Computed values

| formula | symmetry | functional | remark | result |
|---|---|---|---|---|
| Ba2TeO | P4/mmm | PET-MAD-S 1.6 (machine-learned potential) | - | cell volume 138.8 Å³; number of atoms in the cell 4 |
| ordered In3Se0.5S1.5 | Pm | N12 | - | conventional cell volume (10 atoms) 247.6 Å³; volume per atom 24.76 Å³ |
| Cd3SSeTe | P3m1 | Stillinger-Weber (force field) | - | unit cell volume 171.8 Å³; number of atoms in the cell 6 |
| AlRu4Hf3 | Pmmm | r²SCAN | - | unit cell volume (Z = 1) 127.9 Å³; volume per atom 15.99 Å³ |
| Ca2Sr2Sb2S | I4/mmm | PET-OMAD-S (machine-learned potential) | - | cell volume V 446.6 Å³; number of formula units Z 2; volume per atom 31.90 Å³ |
| YCoFeGe2 | I-4m2 | r²SCAN | - | cell volume (10 atoms) 156.4 Å³ |
| Hf3Ta2Ga3 | P63/mcm | LDA | - | volume of the unit cell (Z = 2) 279.3 Å³; volume per atom 17.46 Å³ |
| Mn2ZrO6 | P-31m | r²SCAN | not the ground state | cell volume V (9 atoms) 93.14 Å³ |
| Co2YGe2 | I4/mmm | HSE | - | unit-cell volume (10 atoms) 153.9 Å³ |
| NbAlMgSrO6 | F-43m | r²SCAN | - | unit-cell volume (Z = 4) 453.0 Å³ |
| Nb3In | P4/mmm | rev-vdW-DF2 | - | unit cell volume (Z = 1) 75.27 Å³; volume per atom 18.82 Å³ |
| NiCoTa4 | Cmme | MACE-MPA-0 (machine-learned potential) | - | volume of the conventional unit cell (Z = 4) 376.7 Å³; volume per atom 15.70 Å³ |